Calculated properties

When BeCsAs (space group P63/mmc) is calculated with r2SCAN, the unit cell volume (6 atoms) is 158.6 Å³ and the volume per atom is 26.43 Å³.
When Sr2Sb2O5 (space group C2/m) is calculated with PBEsol, the unit cell volume is 313.3 Å³ and the number of formula units Z is 2.
We ran rigid-ion Morse (force field) on Li2GeO3 (space group Cmc21) and found that its unit cell volume is 264.2 Å³ and its number of formula units Z is 4.
When SnZrS4 (space group P3m1) is calculated with r2SCAN+rVV10, the unit cell volume (6 atoms) is 138.7 Å³.